Computed values

Q: What does r2SCAN meta-GGA give for Pd7InBi2Sb2 (C2/m, no. 12)?
A: The electronic density of states N(EF) with SO coupling is 0.36 per eV per atom.

Task: estimate the r2SCAN meta-GGA result for Y2PtCu (Pmn21).
Answer: electronic density of states N(EF) with SO coupling 0.65 per eV per atom and atomisation energy per atom including spin-orbit effects 5.13 eV/atom

Q: What does r2SCAN meta-GGA give for La2Ir3AgGe4 (P-4m2)?
A: The electronic density of states N(EF) with SO coupling is 0.49 per eV per atom.

Task: estimate the r2SCAN+rVV10 result for H2ICl2 (C2/c, no. 15).
Answer: electronic density of states N(EF) with SO coupling 0.07 per eV per atom

Q: What does r2SCAN meta-GGA give for AgAu14Sn (P4/mmm, no. 123)?
A: The electronic density of states N(EF) with SO coupling is 0.35 per eV per atom.

Q: What does r2SCAN meta-GGA give for La3SnO2 (I4/mmm, no. 139)?
A: The electronic density of states N(EF) with SO coupling is 0.36 per eV per atom.

Q: What does r2SCAN+rVV10 give for Mg2In3Bi4 (C2/m, no. 12)?
A: The electronic density of states N(EF) with SO coupling is 0.31 per eV per atom.

Q: What does r2SCAN+rVV10 give for Y4IrCl5 (C2/m)?
A: The electronic density of states N(EF) with SO coupling is 0.35 per eV per atom and the atomisation energy per atom including spin-orbit effects is 5.06 eV/atom.

Task: estimate the r2SCAN meta-GGA result for UIr2Ge2 (P4/nmm, no. 129).
Answer: electronic density of states N(EF) with SO coupling 0.77 per eV per atom

Task: estimate the r2SCAN meta-GGA result for NiAuZn4 (C2/m, no. 12).
Answer: electronic density of states N(EF) with SO coupling 0.33 per eV per atom

Task: estimate the r2SCAN meta-GGA result for VNiIr2 (R-3m, no. 166).
Answer: electronic density of states N(EF) with SO coupling 0.58 per eV per atom and atomisation energy per atom including spin-orbit effects 5.92 eV/atom

Task: estimate the r2SCAN meta-GGA result for ScHf4Rh5 (P4/mmm, no. 123).
Answer: electronic density of states N(EF) with SO coupling 0.83 per eV per atom and atomisation energy per atom including spin-orbit effects 6.36 eV/atom